{"compound": "half-Heusler HfRhSb", "method": "r2SCAN", "frequency of the highest phonon mode [cm⁻¹]": 236, "highest longitudinal-optic mode frequency at the Brillouin zone centre [cm⁻¹]": 236, "phonon band centre [cm⁻¹]": 152, "Debye temperature from the first moment of the phonon density of states [K]": 292, "largest gap in the vibrational density of states (VDOS) [cm⁻¹]": 0, "zero-point energy (ZPE) [meV atom⁻¹]": 28.3}
{"compound": "Rh2Ir3S8", "space_group": "C2/m", "method": "r2SCAN", "reflectance at a wavelength of 450 nm [%]": 42, "reflectance at a wavelength of 550 nm [%]": 42, "reflectance at a wavelength of 633 nm [%]": 42, "reflectance at a wavelength of 650 nm [%]": 43}
{"compound": "Sr3Co(CN)3", "space_group": "P63/m", "system": "T = 300 K", "method": "r2SCAN", "CV [MJ/(m³ K)]": 1.74}
{"compound": "vanadium dioxide", "space_group": "P21/c", "method": "r2SCAN+U shifted to the HSE06 gap", "calculated onset–gap separation (E_onset − E_gap) [eV]": 0.22, "direct absorption edge (α = 10 μm⁻¹) [eV]": 2.31, "α_dir(589 nm) [per μm]": 0.94, "ideal PCE at 0.5 μm absorber thickness (direct transitions only) [%]": 19.4}
{"compound": "CaBiNiO5", "space_group": "P21/c", "method": "r2SCAN+U", "maximum spin moment within an atomic sphere [μB]": 1.94, "mean spin-splitting energy over the uppermost 1 eV of the occupied bands [eV]": 0.012, "mean spin-splitting energy over the first 1 eV of the unoccupied bands [eV]": 0.010, "energy of the lowest competing magnetic order relative to the lowest altermagnetic order [meV per magnetic atom]": 0.4}
{"compound": "InAsS4", "space_group": "I-4", "system": "holes", "method": "r2SCAN+SOC", "thermopower at 300 K for a doping level of 1e+18 cm⁻³ [μV/K]": 584, "thermopower at 300 K for a doping level of 1e+19 cm⁻³ [μV/K]": 387, "thermopower at 300 K for a doping level of 1e+20 cm⁻³ [μV/K]": 210, "thermopower at 300 K for a doping level of 1e+21 cm⁻³ [μV/K]": 117}
{"compound": "amorphous Ti68Ta32 oxide", "method": "r2SCAN+rVV10", "remark": "a learned potential made the glass", "dens. [g/cm3]": 5.462, "Young's modulus of elasticity [GPa]": 109.952, "average coordination number of the cations": 5.596, "average bond length [Å]": 1.942, "per-atom formation energy [eV per atom]": -3.200}
{"compound": "NaLi3F4", "space_group": "Pm-3m", "method": "HSE06", "calculated VBM–CBM gap [eV]": 10.29}
{"compound": "BaIrSb", "space_group": "P213", "method": "r2SCAN+rVV10", "calculated electronic band gap Eg with SOC included [eV]": 0.00}
{"compound": "ZrSi4C5", "space_group": "R3m", "method": "r2SCAN", "mean atomic volume [Å3/atom]": 11.5}
{"compound": "Sr2SeS", "space_group": "R-3m", "method": "r2SCAN+rVV10 and r2SCAN", "Fröhlich coupling constant α for electrons": 1.73, "e⁻ polaron binding energy [meV]": 54, "polaron effective mass m*p (electron) [m_0]": 0.58, "αh": 2.20, "hole polaron binding energy [meV]": 70, "h⁺ polaron eff. mass [m_0]": 1.2}
{"compound": "CaCo2Si", "space_group": "R-3m", "method": "r2SCAN", "resistivity × MFP, worst axis [×10⁻¹⁶ Ω m²]": 269, "spin polarization of the current [%]": 44}